Calculated properties

compound; symmetry; theory; unit-cell volume [Å³]; number of formula units Z
Ag2SiTe3; Cmc21; DFT (LDA); 696.5; 4